Simulation summary

PET-OMat-S (machine-learned potential) predicts that TaRuW2Mo2 (I4/mmm, #139) has a volume per atom of 16.0 Å³ per atom.